Simulation summary

monoclinic HgTl$_{2}$SbS$_{4}$ (space group C2, monoclinic); r2SCAN+rVV10; E$_{f}$: -0.28 eV atom⁻¹
hexagonal Pt$_{2}$Ca (space group P6$_{3}$/mmc, hexagonal); r2SCAN+SOC; DOS near E$_{F}$ (about ±0.4 eV): 0.537 states/eV per atom